Calculated properties

| Crystal | Space group | Case | Method | Result |
|---|---|---|---|---|
| Ta<sub>3</sub>Si<sub>5</sub>P | C2, no. 5 | - | r²SCAN | heat of formation -0.45 eV atom⁻¹ |
| ordered In<sub>0.5</sub>Ga<sub>0.5</sub>Se | R3m, no. 160 | 2D sheet, 1 layer | PET-MAD-S 1.6+D3(BJ) (machine-learned potential) | cleaving energy 0.29 J/m^2 |